Computed values

## Cs2PaUS6 [Fm-3m]
r2SCAN+rVV10 results
mean electron effective mass: 2.80 m_e

## Y6CrGe2S14 [P1]
r2SCAN meta-GGA results
mean electron effective mass: 7.90 m_e

## monoclinic Ba₂GeS₄ [P2₁/m]
r2SCAN+rVV10 results
mean electron effective mass: 0.84 m_e

## aluminium arsenide (AlAs)
r2SCAN meta-GGA results
mean electron effective mass: 0.33 m_e
lab value: electron mass = 0.35 m_e (zincblende, 300 K)